Simulation summary

- Pd₄AuSn (C2/m, No. 12): r2SCAN volume of the unit cell 193.0 Å³, number of atoms in the cell 12, volume per atom 16.08 Å³
- LiZnInSe₃ (P1, No. 1): PET-OMAD-S (machine-learned potential) volume of the unit cell 147.3 Å³, number of atoms in the cell 6
- Ba₃O₂S (P3̄m1, No. 164): PBEsol volume of the unit cell 143.1 Å³, number of atoms in the cell 6
- SnCdO₂ (P4mm, No. 99): PBE+D3(BJ) (remark: doubtful) volume of the unit cell 66.71 Å³, number of atoms in the cell 4